MoSnS4 (space group Pmmn); LDA; conventional cell volume: 231.7 Å³; number of atoms in the cell: 12
BaPbC4N4S4 (space group C2); HSE06; cell volume: 592.3 Å³; number of formula units Z: 2
MgGa2ZrN4 (space group R3m, no. 160); r2SCAN+rVV10; unit cell volume (hexagonal axes): 287.5 Å³; number of formula units Z: 3
ordered In0.4Ga0.4Al0.2As0.4P0.6 (space group Cm, no. 8); SevenNet-l3i5 (machine-learned potential); volume of the unit cell (20 atoms): 480.2 Å³
TiSn3O8 (space group P2, no. 3); PBEsol; unit-cell volume: 138.2 Å³; number of formula units Z: 1
CdHgCl2Br2 (space group P21/m); PET-OMat-S+D3(BJ) (machine-learned potential); conventional cell volume: 335.3 Å³; number of formula units Z: 2
CaPb16Zn3Ti4Nb8O48 (space group Cm, no. 8); r²SCAN; unit cell volume: 2230 Å³; number of atoms in the cell: 160
AlNb2W3 (space group P2/m, no. 10); PBEsol; unit cell volume (Z = 1): 96.50 Å³
cubic ZrO2 (space group Fm-3m); r2SCAN+D3(BJ); unit cell volume (12 atoms): 130.9 Å³
MnRu4Al3 (space group Pmmm); r²SCAN; unit cell volume (Z = 1): 106.2 Å³; volume per atom: 13.27 Å³
rhombohedral antimony; r2SCAN+rVV10, at 300 K with vibrations; volume of the unit cell (hexagonal axes): 186.0 Å³; number of atoms in the cell: 6; volume per atom: 31.00 Å³
MgFe3(PO4)3 (space group P1, no. 1); r2SCAN+U; cell volume (Z = 1): 260.3 Å³